Computed values

Ba2CdO3 (space group Pnma, #62) by DFT-r2SCAN => unit cell volume 435.9 Å³, number of atoms in the cell 24, volume per atom 18.16 Å³